Computed values

With r2SCAN, we obtain for La$_{2}$NiAgC (P4/mmm, tetragonal) a quadrupole coupling size (Ni) of 22.0 MHz, a highest NQR line (Ni) of 11.0 MHz, a field gradient Vzz (Ag) of -3.96 ×10²¹ V/m², a field gradient's asymmetry (Ag) of 0.00, a field gradient Vzz (C) of -2.74 ×10²¹ V/m² and a field gradient's asymmetry (C) of 0.00.

With r2SCAN+U, we obtain for LiCaPuF$_{8}$ (C2, monoclinic) a sizes of spin moments (with spin-orbit coupling, Pu) of 2.54 μB and a net spin moment (with spin-orbit coupling) of 2.85 μB per formula unit.

With r2SCAN+rVV10 shifted to the HSE06 gap, we obtain for ordered AgTe$_{0.5}$S$_{0.5}$ (P1, triclinic) a calculated onset above band gap of 0.15 eV, an onset of direct absorption at 10 per μm of 1.59 eV, a direct absorption at 589 nm of 18 per μm and an efficiency of an ideal solar cell 0.5 μm thick by direct absorption of 27.6 %.

Calculations on RbAuS3 (C2/c) with r2SCAN+rVV10 yield a field gradient Vzz (Rb) of 2.84 ×10²¹ V/m², a field gradient's asymmetry (Rb) of 0.20, a quadrupole coupling size (Rb) of 9.17 MHz and a highest NQR line (Rb) of 4.62 MHz.

With PET-OMat-S (machine-learned potential), we obtain for S substituting for B in Mn5B2Ge (Fmmm) (1 in 8) a substitution energy of 1.25 eV.

Calculations on Ca$_{2}$PtZn$_{3}$ (P6$_{3}$/mmc, hexagonal) with r2SCAN yield a unscreened plasma energy of free electrons of 4.66 eV, a least unscreened plasma energy over polarisations of 4.54 eV, a lowest plasmon of 11.36 eV, a plasmonic quality −ε1/ε2 at 633 nm of 0.36, a sunlight absorbed by an opaque piece of 34 % and a daylight through a 10 nm film of 29 %.

With r2SCAN+rVV10, we obtain for C$_{10}$H$_{8}$O$_{6}$Pb (C2/c, monoclinic) an energy of formation of -0.55 eV per atom.

With r2SCAN+rVV10, we obtain for Rb$_{2}$ThPuS$_{4}$ (P2/m, monoclinic) a plasma frequency of 0.86 eV, a rms Fermi velocity of 1.66 ×10⁵ m/s, a resistivity times mean free path of 126 ×10⁻¹⁶ Ω m², a lowest plasma frequency of 0.35 eV, a highest plasma frequency of 1.06 eV and a resistivity times mean free path along best axis of 77.9 ×10⁻¹⁶ Ω m².

With r2SCAN, we obtain for Y$_{4}$Ga$_{3}$Sn (Pmm2, orthorhombic) a states at the Fermi level of 0.55 per eV per atom.

Calculations on MnRh$_{3}$Pt (P2$_{1}$/m, monoclinic) with r2SCAN yield a volume of 14.1 Å³ per atom.

Calculations on B2 YZn (Pm-3m) with r2SCAN yield a plasma frequency of 4.51 eV, a rms Fermi velocity of 4.32 ×10⁵ m/s and a resistivity times mean free path of 11.3 ×10⁻¹⁶ Ω m².

Calculations on hole transport in CuHg$_{2}$AlTe$_{4}$ (Pmn2$_{1}$, orthorhombic) with r2SCAN+SOC (remark: The undoped crystal's own electrons and holes change the coefficient by 10 μV/K or more up to 10¹⁸ per cm³ at 600 K and up to 10¹⁹ at 900 K, and the second set's often at heavier doping and lower temperature too. Those values, of which some even have their sign reversed, hang on the gap, and on giving electrons and holes the same relaxation time. r2SCAN usually makes a gap too narrow. HSE06 gives these bands a gap of 0.80 eV) yield a highest power factor over relaxation time (600 K) of 13 ×10¹⁰ W/(m K² s) and a highest power factor over relaxation time (900 K) of 21 ×10¹⁰ W/(m K² s).